Calculated properties

r2SCAN, harmonic predicts that PaSr₃KO₆ in No. 167 (element: Sr) has a 1D u_rms(Sr) at 298 K (r2SCAN) of 0.093 Å.